Calculated properties

* Cs2BiOF5 (I4mm): SevenNet-l3i5 (machine-learned potential) cell volume 436.4 Å³, number of atoms in the cell 18, volume per atom 24.24 Å³
* InGa3PAs3 (Pmm2): HISS cell volume 184.6 Å³, number of atoms in the cell 8
* PdIn3Zn4 (P4/mmm): PET-OMAD-S (machine-learned potential) (remark: doubtful: it relaxed to a cell whose proportions differ from the given one's by over 8%) cell volume 145.9 Å³, number of atoms in the cell 8
* Ca2Mg3InZn6 (I4mm): PBEsol cell volume (24 atoms) 467.6 Å³, volume per atom 19.48 Å³
* Ta2NbCo9 (P4/mmm): PBEsol cell volume (12 atoms) 139.4 Å³, volume per atom 11.61 Å³
* LaGd3 (P63/mmc): r²SCAN+rVV10 cell volume 276.8 Å³, number of formula units Z 2, volume per atom 34.60 Å³
* Ni2TiTe2 (P-3m1): PBEsol cell volume (Z = 1) 99.55 Å³
* Sr6FeCoC8 (P-1): HSE06 (remark: doubtful) cell volume 296.2 Å³, number of formula units Z 1, volume per atom 18.51 Å³
* C7H3F2N (P21/m): HSE06+D3(BJ) cell volume 304.5 Å³, number of atoms in the cell 26
* FeRhNi4 (Amm2): PBEsol cell volume 134.1 Å³, number of formula units Z 2
* Sc2Ni6B (Fm-3m): HSE06 cell volume 424.3 Å³, number of atoms in the cell 36, volume per atom 11.79 Å³
* C20H28F2O4 (P21/c): HSE06+D3(BJ) cell volume (108 atoms) 925.2 Å³